Computed values

| compound | space group | theory | unit cell volume (16 atoms) [Å³] |
|---|---|---|---|
| NaAgIn2Se4 | P2/c | r²SCAN+rVV10 | 365.0 |